DFT results

formula, space group, case, theory, remark, result
Hf2Se3S, P-3m1, electrons, HSE06 with spin–orbit coupling, -, Seebeck coefficient at 300 K (doping 1e+18 per cm³) -510 μV/K; Seebeck coefficient at 300 K (doping 1e+19 per cm³) -316 μV/K; Seebeck coefficient at 300 K (doping 1e+20 per cm³) -149 μV/K; Seebeck coefficient at 300 K (doping 1e+21 per cm³) -61 μV/K
Rb3Cd2Cl7, "I4/mmm, no. 139", holes in the valence band, r²SCAN with spin–orbit coupling, -, Seebeck coefficient at 300 K (doping 1e+18 per cm³) 732 μV/K; Seebeck coefficient at 300 K (doping 1e+19 per cm³) 534 μV/K; Seebeck coefficient at 300 K (doping 1e+20 per cm³) 334 μV/K; Seebeck coefficient at 300 K (doping 1e+21 per cm³) 125 μV/K
MgInF3, C2/m, electrons, r²SCAN with spin–orbit coupling, -, Seebeck coefficient at 300 K (doping 1e+18 per cm³) -584 μV/K; Seebeck coefficient at 300 K (doping 1e+19 per cm³) -387 μV/K; Seebeck coefficient at 300 K (doping 1e+20 per cm³) -202 μV/K
Cu2HgSiSe4, "I-42m, no. 121", electrons in the conduction band, HSE06 with spin–orbit coupling, -, Seebeck coefficient at 300 K (doping 1e+18 per cm³) -222 μV/K; Seebeck coefficient at 300 K (doping 1e+19 per cm³) -77 μV/K; Seebeck coefficient at 300 K (doping 1e+20 per cm³) -38 μV/K
HgGeSe, "Pmn2_1, no. 31", holes in the valence band, HSE06 with spin–orbit coupling, -, Seebeck coefficient at 300 K (doping 1e+18 per cm³) 537 μV/K; Seebeck coefficient at 300 K (doping 1e+19 per cm³) 340 μV/K; Seebeck coefficient at 300 K (doping 1e+20 per cm³) 152 μV/K; Seebeck coefficient at 300 K (doping 1e+21 per cm³) 43 μV/K
bismuth zinc titanate, "Cm, no. 8", electrons in the conduction band, HSE06 with spin–orbit coupling, -, Seebeck coefficient at 300 K (doping 1e+18 per cm³) -404 μV/K; Seebeck coefficient at 300 K (doping 1e+19 per cm³) -211 μV/K; Seebeck coefficient at 300 K (doping 1e+20 per cm³) -65 μV/K
NaLiSe, "Pnma, no. 62", electrons in the conduction band, HSE06 with spin–orbit coupling, -, Seebeck coefficient at 300 K (doping 1e+18 per cm³) -314 μV/K; Seebeck coefficient at 300 K (doping 1e+19 per cm³) -136 μV/K; Seebeck coefficient at 300 K (doping 1e+20 per cm³) -36 μV/K
Cu2ZnGeTe4, I-42m, electrons, HSE06 with spin–orbit coupling, -, Seebeck coefficient at 300 K (doping 1e+18 per cm³) -352 μV/K; Seebeck coefficient at 300 K (doping 1e+19 per cm³) -172 μV/K; Seebeck coefficient at 300 K (doping 1e+20 per cm³) -55 μV/K
MgAu2O4, "I4_1/a, no. 88", holes in the valence band, r²SCAN with spin–orbit coupling, -, Seebeck coefficient at 300 K (doping 1e+18 per cm³) 646 μV/K; Seebeck coefficient at 300 K (doping 1e+19 per cm³) 451 μV/K; Seebeck coefficient at 300 K (doping 1e+20 per cm³) 283 μV/K; Seebeck coefficient at 300 K (doping 1e+21 per cm³) 153 μV/K
C14H24Ag2F4O4S4, "P-1, no. 2", electrons in the conduction band, r²SCAN with spin–orbit coupling, "The electrons are so heavy that they may hop rather than move in bands, which the calculation assumes", Seebeck coefficient at 300 K (doping 1e+18 per cm³) -690 μV/K; Seebeck coefficient at 300 K (doping 1e+19 per cm³) -491 μV/K; Seebeck coefficient at 300 K (doping 1e+20 per cm³) -293 μV/K; Seebeck coefficient at 300 K (doping 1e+21 per cm³) -89 μV/K
CuGaCl4, "P-42c, no. 112", holes in the valence band, HSE06 with spin–orbit coupling, "The holes are so heavy that they may hop rather than move in bands, which the calculation assumes", Seebeck coefficient at 300 K (doping 1e+18 per cm³) 730 μV/K; Seebeck coefficient at 300 K (doping 1e+19 per cm³) 532 μV/K; Seebeck coefficient at 300 K (doping 1e+20 per cm³) 337 μV/K; Seebeck coefficient at 300 K (doping 1e+21 per cm³) 165 μV/K
SrNb6O16, "Amm2, no. 38", electrons in the conduction band, r²SCAN with spin–orbit coupling, -, Seebeck coefficient at 300 K (doping 1e+18 per cm³) -542 μV/K; Seebeck coefficient at 300 K (doping 1e+19 per cm³) -349 μV/K; Seebeck coefficient at 300 K (doping 1e+20 per cm³) -184 μV/K; Seebeck coefficient at 300 K (doping 1e+21 per cm³) -42 μV/K
SmMgTl, "P-62m, no. 189", electrons in the conduction band, hybrid DFT (HSE06), -, Seebeck coefficient at 300 K (doping 1e+18 per cm³) -14 μV/K; Seebeck coefficient at 300 K (doping 1e+19 per cm³) -14 μV/K; Seebeck coefficient at 300 K (doping 1e+20 per cm³) -14 μV/K; Seebeck coefficient at 300 K (doping 1e+21 per cm³) -20 μV/K
thorium oxyselenide, "P4/nmm, no. 129", holes in the valence band, HSE06 with spin–orbit coupling, -, Seebeck coefficient at 300 K (doping 1e+18 per cm³) 374 μV/K; Seebeck coefficient at 300 K (doping 1e+19 per cm³) 189 μV/K; Seebeck coefficient at 300 K (doping 1e+20 per cm³) 78 μV/K; Seebeck coefficient at 300 K (doping 1e+21 per cm³) 27 μV/K
Ba8PtSi2O14, C2/m, holes, HSE06 with spin–orbit coupling, "The holes are so heavy that they may hop rather than move in bands, which the calculation assumes", Seebeck coefficient at 300 K (doping 1e+18 per cm³) 727 μV/K; Seebeck coefficient at 300 K (doping 1e+19 per cm³) 529 μV/K; Seebeck coefficient at 300 K (doping 1e+20 per cm³) 329 μV/K; Seebeck coefficient at 300 K (doping 1e+21 per cm³) 112 μV/K
Ta3Sb, Pm-3n, holes, r²SCAN with spin–orbit coupling, "The undoped crystal's own electrons and holes change the coefficient by 10 μV/K or more up to 10²¹ per cm³ at 300 K, up to 10²¹ at 600 K and up to 10²¹ at 900 K, and the second set's often at heavier doping and lower temperature too. Those values hang on the overlap, and on giving electrons and holes the same relaxation time. HSE06 gives these bands no gap", Seebeck coefficient at 300 K (doping 1e+18 per cm³) 6 μV/K; Seebeck coefficient at 300 K (doping 1e+19 per cm³) 6 μV/K; Seebeck coefficient at 300 K (doping 1e+20 per cm³) 8 μV/K; Seebeck coefficient at 300 K (doping 1e+21 per cm³) 25 μV/K
ThRh2, "P6_3/mmc, no. 194", electrons in the conduction band, r²SCAN with spin–orbit coupling, "The undoped crystal's own electrons and holes change the coefficient by 10 μV/K or more up to 10²¹ per cm³ at 300 K, up to 10²¹ at 600 K and up to 10²¹ at 900 K, and the second set's often at heavier doping and lower temperature too. Those values hang on the overlap, and on giving electrons and holes the same relaxation time. HSE06 gives these bands no gap", Seebeck coefficient at 300 K (doping 1e+18 per cm³) -5 μV/K; Seebeck coefficient at 300 K (doping 1e+19 per cm³) -5 μV/K; Seebeck coefficient at 300 K (doping 1e+20 per cm³) -6 μV/K; Seebeck coefficient at 300 K (doping 1e+21 per cm³) -7 μV/K
MgIn2O4, P4122, holes, HSE06 with spin–orbit coupling, -, Seebeck coefficient at 300 K (doping 1e+18 per cm³) 756 μV/K; Seebeck coefficient at 300 K (doping 1e+19 per cm³) 558 μV/K; Seebeck coefficient at 300 K (doping 1e+20 per cm³) 360 μV/K; Seebeck coefficient at 300 K (doping 1e+21 per cm³) 170 μV/K
t-hafnia, -, holes in the valence band, HSE06 with spin–orbit coupling, -, Seebeck coefficient at 300 K (doping 1e+18 per cm³) 755 μV/K; Seebeck coefficient at 300 K (doping 1e+19 per cm³) 558 μV/K; Seebeck coefficient at 300 K (doping 1e+20 per cm³) 364 μV/K; Seebeck coefficient at 300 K (doping 1e+21 per cm³) 190 μV/K
Li2MoO4, R-3, holes, r²SCAN with spin–orbit coupling, "The holes are so heavy that they may hop rather than move in bands, which the calculation assumes", Seebeck coefficient at 300 K (doping 1e+18 per cm³) 761 μV/K; Seebeck coefficient at 300 K (doping 1e+19 per cm³) 563 μV/K; Seebeck coefficient at 300 K (doping 1e+20 per cm³) 364 μV/K; Seebeck coefficient at 300 K (doping 1e+21 per cm³) 161 μV/K
ytterbium(II) iodide, "P-3m1, no. 164", electrons in the conduction band, r²SCAN with spin–orbit coupling, "The undoped crystal's own electrons and holes change the coefficient by 10 μV/K or more up to 10¹⁸ per cm³ at 300 K, up to 10²⁰ at 600 K and up to 10²⁰ at 900 K, and the second set's often at heavier doping and lower temperature too. Those values hang on the gap, and on giving electrons and holes the same relaxation time. r2SCAN usually makes a gap too narrow. HSE06 gives these bands a gap of 2.43 eV", Seebeck coefficient at 300 K (doping 1e+18 per cm³) -547 μV/K; Seebeck coefficient at 300 K (doping 1e+19 per cm³) -365 μV/K; Seebeck coefficient at 300 K (doping 1e+20 per cm³) -180 μV/K; Seebeck coefficient at 300 K (doping 1e+21 per cm³) -58 μV/K
ZrSiO4, I41/amd, holes, HSE06 with spin–orbit coupling, -, Seebeck coefficient at 300 K (doping 1e+18 per cm³) 637 μV/K; Seebeck coefficient at 300 K (doping 1e+19 per cm³) 440 μV/K; Seebeck coefficient at 300 K (doping 1e+20 per cm³) 246 μV/K; Seebeck coefficient at 300 K (doping 1e+21 per cm³) 101 μV/K
Ba2CaIn2O6, "I4/mmm, no. 139", electrons in the conduction band, r²SCAN with spin–orbit coupling, -, Seebeck coefficient at 300 K (doping 1e+18 per cm³) -366 μV/K; Seebeck coefficient at 300 K (doping 1e+19 per cm³) -180 μV/K; Seebeck coefficient at 300 K (doping 1e+20 per cm³) -59 μV/K
MgCdSn2As4, I-4, holes, r²SCAN with spin–orbit coupling, "The undoped crystal's own electrons and holes change the coefficient by 10 μV/K or more up to 10¹⁸ per cm³ at 600 K and up to 10¹⁹ at 900 K, and the second set's often at heavier doping and lower temperature too. Those values, of which some even have their sign reversed, hang on the gap, and on giving electrons and holes the same relaxation time. r2SCAN usually makes a gap too narrow. HSE06 gives these bands a gap of 0.80 eV", Seebeck coefficient at 300 K (doping 1e+18 per cm³) 448 μV/K; Seebeck coefficient at 300 K (doping 1e+19 per cm³) 264 μV/K; Seebeck coefficient at 300 K (doping 1e+20 per cm³) 120 μV/K; Seebeck coefficient at 300 K (doping 1e+21 per cm³) 47 μV/K
Ag2HgSnTe2S2, "C2, no. 5", electrons in the conduction band, r²SCAN with spin–orbit coupling, "The undoped crystal's own electrons and holes change the coefficient by 10 μV/K or more up to 10¹⁸ per cm³ at 600 K and up to 10¹⁹ at 900 K, and the second set's often at heavier doping and lower temperature too. Those values hang on the gap, and on giving electrons and holes the same relaxation time. r2SCAN usually makes a gap too narrow. HSE06 gives these bands a gap of 0.58 eV", Seebeck coefficient at 300 K (doping 1e+18 per cm³) -174 μV/K; Seebeck coefficient at 300 K (doping 1e+19 per cm³) -61 μV/K; Seebeck coefficient at 300 K (doping 1e+20 per cm³) -46 μV/K
Mg5Si2O8F2, P21/c, electrons, HSE06 with spin–orbit coupling, -, Seebeck coefficient at 300 K (doping 1e+18 per cm³) -387 μV/K; Seebeck coefficient at 300 K (doping 1e+19 per cm³) -198 μV/K; Seebeck coefficient at 300 K (doping 1e+20 per cm³) -60 μV/K
BaBiVO5, "P-1, no. 2", electrons in the conduction band, HSE06 with spin–orbit coupling, -, Seebeck coefficient at 300 K (doping 1e+18 per cm³) -658 μV/K; Seebeck coefficient at 300 K (doping 1e+19 per cm³) -460 μV/K; Seebeck coefficient at 300 K (doping 1e+20 per cm³) -266 μV/K; Seebeck coefficient at 300 K (doping 1e+21 per cm³) -97 μV/K
α-beryllium nitride, -, electrons in the conduction band, HSE06 with spin–orbit coupling, -, Seebeck coefficient at 300 K (doping 1e+18 per cm³) -424 μV/K; Seebeck coefficient at 300 K (doping 1e+19 per cm³) -232 μV/K; Seebeck coefficient at 300 K (doping 1e+20 per cm³) -80 μV/K
Na2ZnGeO4, Pc, holes, HSE06 with spin–orbit coupling, "The holes are so heavy that they may hop rather than move in bands, which the calculation assumes", Seebeck coefficient at 300 K (doping 1e+18 per cm³) 770 μV/K; Seebeck coefficient at 300 K (doping 1e+19 per cm³) 572 μV/K; Seebeck coefficient at 300 K (doping 1e+20 per cm³) 374 μV/K; Seebeck coefficient at 300 K (doping 1e+21 per cm³) 187 μV/K
Ag2SiSe3, "P2_1/c, no. 14", electrons in the conduction band, r²SCAN with spin–orbit coupling, -, Seebeck coefficient at 300 K (doping 1e+18 per cm³) -272 μV/K; Seebeck coefficient at 300 K (doping 1e+19 per cm³) -106 μV/K; Seebeck coefficient at 300 K (doping 1e+20 per cm³) -30 μV/K
Zn2Sn2As3N, "C2, no. 5", holes in the valence band, r²SCAN with spin–orbit coupling, "The undoped crystal's own electrons and holes change the coefficient by 10 μV/K or more up to 10¹⁹ per cm³ at 300 K, up to 10²⁰ at 600 K and up to 10²⁰ at 900 K, and the second set's often at heavier doping and lower temperature too. Those values, of which some even have their sign reversed, hang on the gap, and on giving electrons and holes the same relaxation time. r2SCAN usually makes a gap too narrow. HSE06 gives these bands a gap of 0.27 eV", Seebeck coefficient at 300 K (doping 1e+18 per cm³) -2 μV/K; Seebeck coefficient at 300 K (doping 1e+19 per cm³) 191 μV/K; Seebeck coefficient at 300 K (doping 1e+20 per cm³) 105 μV/K; Seebeck coefficient at 300 K (doping 1e+21 per cm³) 51 μV/K
silver hexafluorogermanate, "P2_1/c, no. 14", electrons in the conduction band, HSE06 with spin–orbit coupling, -, Seebeck coefficient at 300 K (doping 1e+18 per cm³) -412 μV/K; Seebeck coefficient at 300 K (doping 1e+19 per cm³) -221 μV/K; Seebeck coefficient at 300 K (doping 1e+20 per cm³) -73 μV/K